KLaSiS4 [P2_1/m, #11]
functional: r2SCAN+rVV10 shifted to the HSE06 gap
onset of direct absorption at 1 per μm: 3.84 eV
calculated onset above band gap: 0.30 eV
onset of direct absorption at 10 per μm: 4.41 eV
direct absorption at 589 nm: 0.00 per μm
efficiency of an ideal solar cell 0.5 μm thick by direct absorption: 0.5 %

TlCeIn2I6 [R3, #146]
functional: r2SCAN+U shifted to the HSE06 gap
onset of direct absorption at 1 per μm: 3.41 eV
calculated onset above band gap: 0.42 eV
onset of direct absorption at 10 per μm: 4.53 eV
direct absorption at 589 nm: 0.00 per μm
efficiency of an ideal solar cell 0.5 μm thick by direct absorption: 1.0 %

Li2InBr3 [P-4m2]
functional: r2SCAN+rVV10 shifted to the HSE06 gap
onset of direct absorption at 1 per μm: 3.88 eV
calculated onset above band gap: 0.30 eV
onset of direct absorption at 10 per μm: 4.06 eV
direct absorption at 589 nm: 0.00 per μm
efficiency of an ideal solar cell 0.5 μm thick by direct absorption: 0.1 %

ordered Rb0.8Li0.2I [R-3m, #166]
functional: r2SCAN shifted to the HSE06 gap + spin-orbit coupling
onset of direct absorption at 1 per μm: 4.50 eV
calculated onset above band gap: 0.04 eV
onset of direct absorption at 10 per μm: 5.47 eV
direct absorption at 589 nm: 0.00 per μm
efficiency of an ideal solar cell 0.5 μm thick by direct absorption: 0.0 %

GdTiO3Cl [C2/m, #12]
functional: r2SCAN shifted to the HSE06 gap
onset of direct absorption at 1 per μm: 4.96 eV
calculated onset above band gap: 0.02 eV
onset of direct absorption at 10 per μm: 5.34 eV
direct absorption at 589 nm: 0.00 per μm
efficiency of an ideal solar cell 0.5 μm thick by direct absorption: 0.0 %

β-sodium vanadyl phosphate
functional: r2SCAN+U shifted to the HSE06 gap
onset of direct absorption at 1 per μm: 3.55 eV
calculated onset above band gap: 0.20 eV
onset of direct absorption at 10 per μm: 4.71 eV
direct absorption at 589 nm: 0.00 per μm
efficiency of an ideal solar cell 0.5 μm thick by direct absorption: 1.0 %

GdNbO4 [P2/c]
functional: r2SCAN shifted to the HSE06 gap
onset of direct absorption at 1 per μm: 5.43 eV
calculated onset above band gap: 0.46 eV
onset of direct absorption at 10 per μm: 5.71 eV
direct absorption at 589 nm: 0.00 per μm
efficiency of an ideal solar cell 0.5 μm thick by direct absorption: 0.0 %

NaCrP2S7 [C2, #5]
functional: r2SCAN shifted to the HSE06 gap
onset of direct absorption at 1 per μm: 3.09 eV
calculated onset above band gap: 0.06 eV
onset of direct absorption at 10 per μm: 3.46 eV
direct absorption at 589 nm: 0.00 per μm
efficiency of an ideal solar cell 0.5 μm thick by direct absorption: 3.5 %

GdTa3O9 [P21/m]
functional: r2SCAN shifted to the HSE06 gap
onset of direct absorption at 1 per μm: 5.06 eV
calculated onset above band gap: 0.17 eV
onset of direct absorption at 10 per μm: 5.20 eV
direct absorption at 589 nm: 0.00 per μm
efficiency of an ideal solar cell 0.5 μm thick by direct absorption: 0.0 %

K2Li2ZrO4 [C2/m, #12]
functional: r2SCAN shifted to the HSE06 gap
onset of direct absorption at 1 per μm: 5.58 eV
calculated onset above band gap: 0.25 eV
onset of direct absorption at 10 per μm: 6.26 eV
direct absorption at 589 nm: 0.00 per μm
efficiency of an ideal solar cell 0.5 μm thick by direct absorption: 0.0 %

RbLi2IBr2 [P2_1/m, #11]
functional: r2SCAN+rVV10 shifted to the HSE06 gap
onset of direct absorption at 1 per μm: 5.48 eV
calculated onset above band gap: 0.12 eV
onset of direct absorption at 10 per μm: 6.26 eV
direct absorption at 589 nm: 0.00 per μm
efficiency of an ideal solar cell 0.5 μm thick by direct absorption: 0.0 %

RbCoAsCl6 [C2, #5]
functional: r2SCAN+U+rVV10 shifted to the HSE06 gap
onset of direct absorption at 1 per μm: 3.73 eV
calculated onset above band gap: 0.00 eV
onset of direct absorption at 10 per μm: 4.74 eV
direct absorption at 589 nm: 0.00 per μm
efficiency of an ideal solar cell 0.5 μm thick by direct absorption: 0.4 %